| Formula | Space group | Functional | Result |
|---|---|---|---|
| cubic Y$_2$MnTe$_4$ | Fd-3m, cubic | r²SCAN+rVV10 | zz component of the Y electric-field-gradient tensor in its principal axis system 1.52 ×10²¹ V/m²; η$_Q$(Y) 0.00; zz component of the Mn electric-field-gradient tensor in its principal axis system 0.01 ×10²¹ V/m²; η$_Q$(Mn) 0.46; magnitude of the Mn quadrupole coupling constant 0.078 MHz; highest zero-field quadrupole resonance frequency of the Mn nuclei 0.022 MHz |
| monoclinic La$_4$InAl | C2/m, monoclinic | r²SCAN | zz component of the In electric-field-gradient tensor in its principal axis system 12.7 ×10²¹ V/m²; magnitude of the In quadrupole coupling constant 238 MHz; highest zero-field quadrupole resonance frequency of the In nuclei 39.6 MHz; zz component of the Al electric-field-gradient tensor in its principal axis system 2.01 ×10²¹ V/m²; η$_Q$(Al) 0.33 |